DFT results

At the r2SCAN+rVV10 level, KS₃Tl (No. 36) shows a nearest neighbours (S–S) of 2.09 Å, a nearest neighbours (K–S) of 3.11 Å and a nearest neighbours (Tl–S) of 3.13 Å. At the r²SCAN level, AlGa₂N₃ (No. 119) (at 5 GPa) shows a lowest optical phonon at the zone centre (negative if imaginary) of 187.5 cm⁻¹, a mean lattice thermal conductivity at 300 K of 143.2 W/(m K), a lattice thermal conductivity across the c axis at 300 K of 162.8 W/(m K) and a mean lattice thermal conductivity at 300 K with a single isotope of each element of 159.5 W/(m K). According to HSE, Cr₂S₄V (No. 8) has a calculated band gap of 1.06 eV. According to r2SCAN+rVV10 with HSE06 band edges, the Cuᵢ defect in I-copper tungsten sulfide (in the growth that favours it most) has a formation energy with Fermi level at valence band top (charge +1) of -0.30 eV and a formation energy with Fermi level at valence band top (charge 0) of 1.45 eV. At the r²SCAN level, ordered Sr₀.₇₅Ca₀.₂₅O (No. 65) shows a bulk modulus of 98 GPa. At the r²SCAN level, GaLa₆Sn (No. 123) shows a colour CIELAB (L*) of 84, a colour CIELAB (a*) of -1, a colour CIELAB (b*) of 4 and a colour CIELAB (C*) of 4. According to r2SCAN+U, Ba₂CsF₁₁Mn₂ (No. 139) has a calculated least direct gap of 1.98 eV. At the r2SCAN+rVV10 level, C₂₄H₂₂Cu₂I₂N₄ (No. 2) shows a field gradient Vzz (Cu) of 11.3 ×10²¹ V/m², a field gradient's asymmetry (Cu) of 0.71, a quadrupole coupling size (Cu) of 60.3 MHz, a highest NQR line (Cu) of 32.6 MHz, a field gradient Vzz (I) of 35.5 ×10²¹ V/m² and a field gradient's asymmetry (I) of 0.03. According to r2SCAN+U+rVV10, Br₂Fe₂O₅Sr₃ (No. 139) has an isochoric specific heat at 298 K of 0.419 J/(g K). At the r²SCAN level, Ga₃IrMg (No. 11) shows a permittivity at 633 nm (ε1) of -2.9 and a permittivity at 633 nm (ε2) of 23. At the r²SCAN level, CoNiTi₂ (No. 123) shows a mean Bader charge (Ti) of 1.31 e, a mean Bader charge (Co) of -1.23 e and a mean Bader charge (Ni) of -1.40 e. According to r²SCAN, AsErTe (No. 62) has a shear modulus of 48.0 GPa, a Young's modulus of 118 GPa, a Poisson ratio of 0.23, a density of 8.28 g/cm³, a hydrostatic bulk modulus of 71.6 GPa and a universal anisotropy index of 0.24. According to r2SCAN+rVV10, a TiSi₂(010) [Cmcm]/AlGaAs₂(001) [zincblende (100)] junction has a shortest distance across of 2.53 Å and an interface dipole of -0.70 eV. At the r2SCAN shifted to the HSE06 gap level, CaYIO6 (P-31c) shows a refractive index at 589 nm (across c) of 1.86 and a refractive index at 589 nm (along c) of 1.78. According to r²SCAN, ordered Hf₀.₅Zr₀.₅RhBi (No. 6) has an elastic constant (C44) of 56.0 GPa, an elastic constant (C55) of 56.0 GPa, an elastic constant (C66) of 58.3 GPa, an elastic constant (C15) of 0.0 GPa, an elastic constant (C25) of 0.0 GPa and an elastic constant (C35) of 0.0 GPa. At the r2SCAN+rVV10 level, Br₂FrRb (No. 166) shows a calculated least direct gap of 4.54 eV, a calculated band gap with spin-orbit coupling of 4.36 eV and a calculated least direct gap with spin-orbit coupling of 4.36 eV. At the r²SCAN level, CuS₈Sc₄Y (No. 160) shows a gap slope with pressure of -7.2 meV/GPa, a calculated gap slope with log volume of 0.54 eV, a calculated least direct gap slope with log volume of 0.54 eV and a hydrostatic bulk modulus of 74.8 GPa. At the r²SCAN level, N₂O₃Zr₃ (No. 36) shows a r2SCAN gap without the coupling of 3.24 eV. At the r2SCAN+rVV10 level, AgCl₃KTl (No. 11) shows a field gradient Vzz (K) of -0.50 ×10²¹ V/m², a field gradient's asymmetry (K) of 0.21, a quadrupole coupling size (K) of 0.732 MHz, a highest NQR line (K) of 0.369 MHz, a field gradient Vzz (Tl) of 5.98 ×10²¹ V/m² and a field gradient's asymmetry (Tl) of 0.47. According to r²SCAN, AgO₇P₂Sc (No. 14) has a rms displacement along one axis at 298 K (Ag) of 0.181 Å, a rms displacement along one axis at 298 K (Sc) of 0.075 Å, a rms displacement along one axis at 298 K (P) of 0.076 Å and a rms displacement along one axis at 298 K (O) of 0.105 Å. At the r2SCAN+rVV10 level, P63/mmc Mg(10-10) on R-3m ScAlCO(01-12) (remark: this method failed a lab check: work of separation) shows a work of separation of 1.19 J/m². According to r2SCAN+rVV10 shifted to the HSE06 gap, Cs₄HITe (No. 107) has a refractive index at long wavelengths of 1.88, an electronic permittivity of 3.53, a refractive index at 589 nm of 1.97, a birefringence at long wavelengths of 0.007, a birefringence at 589 nm of 0.006 and a Abbe number of 11. According to HSE06+D3(BJ), C20H20AsF6O4S12 (P-1) (at 1 GPa) has a calculated band gap of 0.00 eV. According to r²SCAN, Au₂Pt₃Rh₃Zn₄ (No. 139) (-1.6% uniaxial strain along [001]) has a lowest optical phonon at the zone centre (negative if imaginary) of 69.23 cm⁻¹. According to r2SCAN+rVV10, Bi₂CaGa₂ (No. 166) has a reflectance (450 nm) of 49 %, a reflectance (550 nm) of 50 %, a reflectance (633 nm) of 47 % and a reflectance (650 nm) of 46 %. According to r²SCAN, CaGe₃Ni (No. 65) has a mean Bader charge (Ca) of 1.39 e, a mean Bader charge (Ni) of -0.47 e and a mean Bader charge (Ge) of -0.31 e. At the r2SCAN+D3(BJ) level, Ag₃Cd₂ (No. 71) (-4.5% uniaxial strain along [001], other dimensions held) shows a density of states within about 0.2 eV of the Fermi level of 0.265 states/eV per atom. At the r²SCAN level, BrErMoO₄ (No. 2) shows a nearest neighbours (Mo–O) of 1.74 Å, a nearest neighbours (Er–O) of 2.22 Å and a nearest neighbours (Er–Br) of 2.86 Å. According to r²SCAN, In₂O₆Zn₃ (No. 1) has a shear modulus of 45.6 GPa, a Young's modulus of 124 GPa, a Poisson ratio of 0.36, a density of 6.26 g/cm³, a hydrostatic bulk modulus of 144 GPa and a universal anisotropy index of 0.15. At the r²SCAN level, CaIn₆Ni (No. 123) shows a permittivity at 633 nm (ε1) of -2.1 and a permittivity at 633 nm (ε2) of 34. According to r²SCAN, Mn2FeZnC (P4/mmm) has an electrons per atom (filled shells, C 2p) of 3.7 and a band centre from the Fermi level (filled shells, C 2p) of -4.90 eV. At the r2SCAN+U level, CdO₄V₂ (No. 88) shows an energy above hull of 0.0 meV/atom and a density of 5.59 g/cm³. Experimentally, CdO4V2 (Fd-3m) has a density of 5500 kg/m³.